We ran HSE12 on VF2Cl2 (P2/c) (P = 4.5 GPa) and found that its calculated band gap is 2.4 eV.